| Crystal | Symmetry | Functional | Spin polarization ratio at the Fermi level [%] |
|---|---|---|---|
| MoS₈Ta₄ | P3̄m1 | r2SCAN+rVV10 | -34 |
| Cu8O7 | I-4m2 | DFT (r2SCAN) | -95 |
| Ba2NiCuAs2 | P-6m2 | DFT (r2SCAN) | -27 |
| GaScZn | P6̄m2 | DFT (r2SCAN) | -10 |